Compound & Symmetry & Functional & Formation energy per atom [eV per atom] \\
\hline
SnCoF$_{6}$ & #148 & DFT (PBE) & -2.19 \\